DFT results

Y2TeS2 (space group Immm) by DFT-HSE06 => net magnetization 0.00 Bohr magnetons per atom
Na3YI6 (space group C2) by r²SCAN+rVV10 => hole eff. mass (5° from ab-plane normal) 0.95 m_e, mh* (5° from a) 2.5 m_e, effective mass of holes in the b direction 3.4 m_e
SrAg (space group Cmcm) by DFT-r2SCAN => average Bader charge of Sr 1.29 e, average Bader charge of Ag -1.29 e
Ag2PbPuBr8 (space group P-1) by r²SCAN+rVV10 => electron m* at 10° relative to the c axis 13 m_e, electron effective mass me* at 27° to [1−10] 46 m_e